With HSE, we obtain for La1 P1 Te1 in Cmmm a magnetic moment of 0.00 μB per formula unit.
Calculations on Sr4W3O13 in P-1 with HSE yield a total magnetic moment of 0.00 μB/formula unit.
With r2SCAN+rVV10, we obtain for Au1 F8 Sc2 in C2/m a total magnetic moment of 0.00 μB per formula unit.
With GGA-PBEsol, we obtain for CrPt2 in Cmcm (remark: another spin order may be lower) a total magnetic moment per formula unit of 2.33 μB.
With r²SCAN, we obtain for BaPdSb in P63/mmc a magnetic moment per formula unit of 0.00 μB.
Calculations on Co2FeNbO6 in P21/c with PBE+U (remark: another spin order may be lower) yield a net magnetic moment of 1.0 μB/formula unit.
With GGA-PBEsol, we obtain for Ba11 O16 Pd1 Sr4 in I4/mmm a magnetic moment of 0.00 μB per formula unit.
Calculations on C4 Hf7 N5 Ta2 in Fm-3m with r²SCAN yield a total spin moment of 0.00 μB/formula unit.
With HSE06+D3, we obtain for Bi2 Cl1 O4 Pb1 in P4/mmm a net moment per formula unit of 0.00 μB.
With r²SCAN, we obtain for Hf1 Lu3 N4 in Pm-3m a net magnetic moment of 0.00 μB per formula unit.
With r2SCAN+rVV10, we obtain for Fe1 Mn2 Ni3 Pd3 in R32 (remark: not the ground state) a magnetic moment of 13.63 μB per formula unit.
With SCAN+rVV10, we obtain for YTiF6 in Fm-3m (remark: another spin order may be lower) a magnetic moment per formula unit of 1.00 μB.
Calculations on Ba4 Fe3 Hf1 O12 in R3m with r²SCAN (remark: the magnetic order is undecided) yield a total magnetic moment per formula unit of 1.0 μB.
With DFT-LDA, we obtain for Co1 O2 Se2 Sr2 Zn1 in P3m1 (remark: not the ground state) a total magnetic moment of 2.90 μB per formula unit.
Calculations on La1 O6 Sr2 W1 in C2/m with r2SCAN+U yield a net moment of 0.00 μB/formula unit.
With HSE, we obtain for O4 Sn1 Zr1 in Cmmm a total spin moment per formula unit of 0.00 μB.